MgVO3 in Cmcm, temperature: 300; DFT-PBEsol; share of the heat-carrying phonons' scattering that is by four-phonon collisions at 300 K by the Boltzmann equation in PBEsol: 24.2 %; free path beyond which half of the heat is carried at 300 K by the Boltzmann equation in PBEsol: 54.1 nm